We ran PBEsol on Fe2Co5 (space group C2/m) and found that its mean spin polarisation of a current that phonons alone scatter is 96 %, its largest spin polarisation along any direction of a current that phonons alone scatter is 98 %, its size of the mean spin polarisation of a current that phonons alone scatter is 96 % and its phonon-limited resistivity at 300 K along the best direction is 2.80 μΩ cm.